With a model fitted to full electron-phonon transport (PBEsol, on bands fitted to HSE06's), we obtain for RbAlTe2 (I4/mcm) (carriers: electrons) a maximum n-type power factor (direction-averaged, from a model fitted to full matrix elements) of 4.4 μW/(cm K²).